Calculated properties

monoclinic YScGe2O7 (C2) by DFT-r2SCAN -> hull distance 7 meV per atom, E_coh 6.06 eV atom⁻¹, ρ_calc 4.51 g/cm^3